Computed values

Formula, Symmetry, System, Theory, Result
Eu2IrGa3, P6_3/mmc, -, r2SCAN, isochoric heat capacity C_V at T = 50 K 66.6 J/(mol K); isochoric heat capacity C_V at T = 100 K 116.4 J/(mol K); isochoric heat capacity C_V at T = 200 K 139.8 J/(mol K); isochoric heat capacity C_V at T = 298 K 145.2 J/(mol K); isochoric heat capacity C_V at T = 600 K 148.2 J/(mol K); isochoric heat capacity C_V at T = 1000 K 149.4 J/(mol K)
ScV2, P6/mmm, +1% biaxial strain in the (0001) plane, PBEsol+DMFT, Sommerfeld parameter γ 9.030 mJ/(mol K²)